Computed values

MgCoGe (#129), +0.75% isotropic strain within the (001) plane
functional: r2SCAN
mean density of states in a window of roughly ±0.2 eV centred on EF: 0.525 states/eV per atom
energy relative to the unstrained structure: 1.167 meV/atom
average in-plane normal stress (+ tensile, − compressive): 1.424 GPa

Rb2Ca3Bi2O9 (#155)
functional: r2SCAN0
computed band gap Eg: 4.3 eV

Cs2RbLaF6 (#14)
functional: r2SCAN
stiffness matrix element C44: 8.9 GPa
stiffness matrix element C55: 7.4 GPa
stiffness matrix element C66: 12.1 GPa
stiffness matrix element C15: 0.3 GPa
stiffness matrix element C25: -1.4 GPa
stiffness matrix element C35: 2.1 GPa

SrRu2SiP (I4mm)
functional: mBEEF
formation enthalpy: -0.8 eV atom⁻¹